| Compound | Symmetry | Method | Remark | Result |
|---|---|---|---|---|
| tetragonal CaMg2NSb | #123 | PET-OMat-S+D3(BJ) (machine-learned potential) | - | stiffness matrix element C44 53.46 GPa; Poisson's ratio (Hill) 0.197; aggregate compressional wave velocity VP 6.083 km/s; speed of sound (shear waves, polycrystal) 3.736 km/s; ΘD (elastic) 467.4 K |
| tetragonal Ba4Al | #87 | PET-OMAD-S (machine-learned potential) | - | stiffness matrix element C44 11.03 GPa; Poisson's ratio (Hill) 0.201 |
| Sc2RuIr | P4/mmm | SevenNet-0 (machine-learned potential) | - | stiffness matrix element C44 36.06 GPa; Poisson's ratio (Hill) 0.383; aggregate compressional wave velocity VP 4.659 km/s; speed of sound (shear waves, polycrystal) 2.030 km/s; ΘD (elastic) 267.1 K |
| trigonal CsRbCaFeH6 | #156 | PET-OMat-S (machine-learned potential) | - | stiffness matrix element C44 12.73 GPa; Poisson's ratio (Hill) 0.195; aggregate compressional wave velocity VP 3.532 km/s; speed of sound (shear waves, polycrystal) 2.174 km/s; ΘD (elastic) 266.5 K |
| hexagonal La2Rh3Zn | #194 | PET-OMat-S (machine-learned potential) | - | stiffness matrix element C44 0.87 GPa; Poisson's ratio (Hill) 0.435 |
| tetragonal CrRuPd6 | #123 | DFT (r2SCAN) | doubtful | stiffness matrix element C44 88.04 GPa; Poisson's ratio (Hill) 0.338; aggregate compressional wave velocity VP 4.895 km/s; speed of sound (shear waves, polycrystal) 2.422 km/s; ΘD (elastic) 329.5 K |
| rhombohedral Zn2SnSiO6 | #146 | SevenNet-l3i5 (machine-learned potential) | - | stiffness matrix element C44 88.59 GPa; Poisson's ratio (Hill) 0.295; aggregate compressional wave velocity VP 7.271 km/s; speed of sound (shear waves, polycrystal) 3.919 km/s; ΘD (elastic) 600.4 K |
| ZnBe4SSe4 | I-4m2 | PET-MAD-S 1.6 (machine-learned potential) | - | stiffness matrix element C44 65.77 GPa; Poisson's ratio (Hill) 0.226; aggregate compressional wave velocity VP 5.850 km/s; speed of sound (shear waves, polycrystal) 3.480 km/s; ΘD (elastic) 440.8 K |
| cubic CsRbZnSe | #216 | PBEsol+D3(BJ) | - | stiffness matrix element C44 17.45 GPa; Poisson's ratio (Hill) 0.293; aggregate compressional wave velocity VP 2.660 km/s; speed of sound (shear waves, polycrystal) 1.440 km/s; ΘD (elastic) 149.9 K |
| Al4Te2SeS | R3m | PET-MAD-S 1.6+D3(BJ) (machine-learned potential) | - | stiffness matrix element C44 9.28 GPa; Poisson's ratio (Hill) 0.213 |
| tetragonal LiRuBr4 | #82 | SevenNet-0 (machine-learned potential) | - | stiffness matrix element C44 7.29 GPa; Poisson's ratio (Hill) 0.303; aggregate compressional wave velocity VP 2.089 km/s; speed of sound (shear waves, polycrystal) 1.111 km/s; ΘD (elastic) 117.9 K |
| rhombohedral AuRhTe2 | #166 | MACE-MPA-0 (machine-learned potential) | - | stiffness matrix element C44 9.40 GPa; Poisson's ratio (Hill) 0.383; aggregate compressional wave velocity VP 3.368 km/s; speed of sound (shear waves, polycrystal) 1.469 km/s; ΘD (elastic) 163.8 K |
| tetragonal TiNb2As | #82 | SevenNet-l3i5 (machine-learned potential) | - | stiffness matrix element C44 40.97 GPa; Poisson's ratio (Hill) 0.368; aggregate compressional wave velocity VP 5.237 km/s; speed of sound (shear waves, polycrystal) 2.393 km/s; ΘD (elastic) 310.3 K |
| tetragonal CrRh6Ru | #123 | SevenNet-l3i5 (machine-learned potential) | - | stiffness matrix element C44 153.3 GPa; Poisson's ratio (Hill) 0.321; aggregate compressional wave velocity VP 5.886 km/s; speed of sound (shear waves, polycrystal) 3.025 km/s; ΘD (elastic) 418.6 K |
| rhombohedral CsScS2 | #160 | PET-OMat-S (machine-learned potential) | - | stiffness matrix element C44 20.86 GPa; Poisson's ratio (Hill) 0.264; aggregate compressional wave velocity VP 4.549 km/s; speed of sound (shear waves, polycrystal) 2.578 km/s; ΘD (elastic) 287.0 K |
| Ge3Si11 | R3m | Tersoff (force field) | - | stiffness matrix element C44 47.68 GPa; Poisson's ratio (Hill) 0.257; Vickers hardness (empirical model) 8.128 GPa; aggregate compressional wave velocity VP 7.355 km/s; speed of sound (shear waves, polycrystal) 4.208 km/s; ΘD (elastic) 508.1 K |
| hexagonal FrZnAs | #187 | HSE12s | - | stiffness matrix element C44 12.27 GPa; Poisson's ratio (Hill) 0.230; aggregate compressional wave velocity VP 3.062 km/s; speed of sound (shear waves, polycrystal) 1.813 km/s; ΘD (elastic) 187.9 K |
| rhombohedral Sc2SbSe | #166 | MACE-MPA-0 (machine-learned potential) | - | stiffness matrix element C44 60.17 GPa; Poisson's ratio (Hill) 0.235; aggregate compressional wave velocity VP 4.777 km/s; speed of sound (shear waves, polycrystal) 2.810 km/s; ΘD (elastic) 326.2 K |
| tetragonal Sr2LuRuO6 | #123 | SevenNet-0 (machine-learned potential) | not the ground state | stiffness matrix element C44 24.28 GPa; Poisson's ratio (Hill) 0.332; aggregate compressional wave velocity VP 5.467 km/s; speed of sound (shear waves, polycrystal) 2.741 km/s; ΘD (elastic) 379.5 K |
| HfAg2In | Fm-3m | DFT (PBEsol) | - | stiffness matrix element C44 69.00 GPa; direction-averaged ωp 5.162 eV; (ρλ)_avg over directions 13.66 10⁻¹⁶ Ω m²; Poisson's ratio (Hill) 0.391 |
| tetragonal CoAg7 | #139 | MACE-MPA-0 (machine-learned potential) | not the ground state | stiffness matrix element C44 44.21 GPa; Poisson's ratio (Hill) 0.353; aggregate compressional wave velocity VP 3.605 km/s; speed of sound (shear waves, polycrystal) 1.718 km/s; ΘD (elastic) 222.8 K |
| IrCu4Al5 | P4/mmm | PET-OMat-S (machine-learned potential) | doubtful: it relaxed to a cell whose proportions differ from the given one's by over 8% | stiffness matrix element C44 77.42 GPa; Poisson's ratio (Hill) 0.408 |
| tetragonal YTiPt2 | #123 | PET-OMAD-S (machine-learned potential) | - | stiffness matrix element C44 33.92 GPa; Poisson's ratio (Hill) 0.376; aggregate compressional wave velocity VP 4.013 km/s; speed of sound (shear waves, polycrystal) 1.789 km/s; ΘD (elastic) 229.4 K |
| tetragonal Co2AlSi | #123 | SevenNet-0 (machine-learned potential) | - | stiffness matrix element C44 103.2 GPa; Poisson's ratio (Hill) 0.326; aggregate compressional wave velocity VP 6.213 km/s; speed of sound (shear waves, polycrystal) 3.160 km/s; ΘD (elastic) 470.8 K |
| cubic TiPdPb | #216 | DFT (PBEsol) | - | stiffness matrix element C44 47.91 GPa; Poisson's ratio (Hill) 0.346; aggregate compressional wave velocity VP 4.212 km/s; speed of sound (shear waves, polycrystal) 2.043 km/s; ΘD (elastic) 251.3 K |
| tetragonal TiSiC2 | #115 | PET-OMat-S (machine-learned potential) | - | stiffness matrix element C44 28.74 GPa; Poisson's ratio (Hill) 0.370; aggregate compressional wave velocity VP 8.272 km/s; speed of sound (shear waves, polycrystal) 3.752 km/s; ΘD (elastic) 550.6 K |
| rhombohedral Al3GaPAs3 | #160 | PET-OMAD-S (machine-learned potential) | - | stiffness matrix element C44 32.13 GPa; Poisson's ratio (Hill) 0.273; Vickers hardness (empirical model) 5.619 GPa; aggregate compressional wave velocity VP 5.598 km/s; speed of sound (shear waves, polycrystal) 3.130 km/s; ΘD (elastic) 369.0 K |
| tetragonal CaRhCoP2 | #119 | MACE-MPA-0 (machine-learned potential) | - | stiffness matrix element C44 58.28 GPa; Poisson's ratio (Hill) 0.262; aggregate compressional wave velocity VP 5.646 km/s; speed of sound (shear waves, polycrystal) 3.208 km/s; ΘD (elastic) 431.6 K |
| rhombohedral NiWF6 | #148 | DFT (PBEsol) | - | stiffness matrix element C44 33.00 GPa; largest local spin magnetic moment μ_spin 1.366 Bohr magnetons; Poisson's ratio (Hill) 0.214; aggregate compressional wave velocity VP 3.147 km/s; speed of sound (shear waves, polycrystal) 1.898 km/s; ΘD (elastic) 266.0 K |
| Mg3P2 | P-3m1 | PET-OMAD-S (machine-learned potential) | - | stiffness matrix element C44 31.46 GPa; Poisson's ratio (Hill) 0.304; aggregate compressional wave velocity VP 6.516 km/s; speed of sound (shear waves, polycrystal) 3.457 km/s; ΘD (elastic) 429.3 K |
| tetragonal GaB2N2P | #119 | SevenNet-0 (machine-learned potential) | doubtful: it relaxed to a cell whose proportions differ from the given one's by over 8% | stiffness matrix element C44 76.19 GPa; Poisson's ratio (Hill) 0.321; Vickers hardness (empirical model) 10.18 GPa; aggregate compressional wave velocity VP 7.649 km/s; speed of sound (shear waves, polycrystal) 3.926 km/s; ΘD (elastic) 617.8 K |
| tetragonal Ca3NiN2O | #123 | SevenNet-l3i5 (machine-learned potential) | not the ground state | stiffness matrix element C44 34.62 GPa; Poisson's ratio (Hill) 0.269; aggregate compressional wave velocity VP 6.360 km/s; speed of sound (shear waves, polycrystal) 3.575 km/s; ΘD (elastic) 477.8 K |